Formula & Space group & Case & Functional & Remark & Result \\
\hline
tetragonal Ba$_{3}$Ta$_{4}$O$_{12}$ (barium tantalum oxide) & P4/mmm & - & DFT (r2SCAN) & - & energy of formation -3.21 eV per atom \\
tetragonal BaPb$_{2}$SnTe$_{4}$ (barium lead tin telluride) & P4/mmm & - & hybrid DFT (HSE06) & - & computed smallest direct gap 1.213 eV; hole mass (harmonic mean over directions) 0.223 m_e \\
LiInSi2O6 & C2/c & holes & HSE06+SOC & - & Seebeck coefficient at 900 K (doping 1e+18 per cm³) 836 μV/K; Seebeck coefficient at 900 K (doping 1e+19 per cm³) 638 μV/K; Seebeck coefficient at 900 K (doping 1e+20 per cm³) 440 μV/K; Seebeck coefficient at 900 K (doping 1e+21 per cm³) 244 μV/K \\
tetragonal intermetallic NiSn$_{4}$ & P4/mmm & - & DFT (r2SCAN) & - & mean Bader charge (Ni) -0.41 e; mean Bader charge (Sn) 0.10 e \\
rhombohedral CuGaSi$_{2}$O$_{6}$ & R3 & biaxially strained by -1% in the (0001) plane & DFT (LDA) & - & mean electron mass 0.39 electron masses \\
Na2Mn3I2Cl6 & R-3m & - & r2SCAN+U+rVV10 & - & net moment 0.00 μB per atom \\
tetragonal CoFeAs (cobalt iron arsenide) & P4/nmm & - & r2SCAN-L & - & energy of formation -0.05 eV per atom \\
WSb3(PO4)6 & R3 & - & r2SCAN+U & - & gap slope with pressure -35.9 meV/GPa; computed gap slope with log volume 1.99 eV; computed least direct gap slope with log volume 7.09 eV; hydrostatic bulk modulus 55.4 GPa \\
a-Co$_{51}$Fe$_{17}$B$_{32}$ & - & - & DFT (r2SCAN) & a learned potential made the glass; this method failed its lab check & vibrational thermal conductivity at 300 K 0.89 W/(m K) \\
C10H9ClN2O6 & P-1 & - & r2SCAN+rVV10 & - & electron mass (at 23° from [1−10]) 12 m_e; electron mass (at 22° from [110]) 27 m_e; electron mass (at 9° from the normal to the ab plane) 47 m_e \\
non-crystalline Fe$_{57}$Si$_{11}$B$_{32}$ & - & - & DFT (r2SCAN) & a learned potential made the glass & harmonic heat capacity (500 K) 0.597 J/(g K); harmonic heat capacity (600 K) 0.612 J/(g K) \\
strontium orthovanadate (0001) covered by boron suboxide (0001) & - & - & r2SCAN+rVV10 with HSE06 band edges & - & valence offset (film less substrate) 0.99 eV; conduction offset (film less substrate) -1.44 eV \\
triclinic ZnCr$_{2}$F$_{12}$ (zinc chromium fluoride) & P$\bar{1}$ & - & hybrid DFT (HSE06) & - & computed band gap 2.75 eV \\
rhombohedral KNd$_{3}$Te$_{4}$ (potassium neodymium telluride) & R$\bar{3}$m & - & r2SCAN+rVV10 & - & energy of formation -1.68 eV per atom \\
tetragonal Nb$_{4}$SiB & P4/mcc & - & DFT (r2SCAN) & - & elastic constant (C11) 379 GPa; elastic constant (C12) 117 GPa; elastic constant (C13) 145 GPa; elastic constant (C33) 346 GPa; elastic constant (C44) 154 GPa; elastic constant (C66) 144 GPa \\
monoclinic C$_{16}$H$_{14}$O$_{2}$ & P2$_{1}$ & - & r2SCAN+rVV10 & - & energy above hull 210 meV/atom; cohesive energy 5.15 eV/atom; density 1.35 g/cm³ \\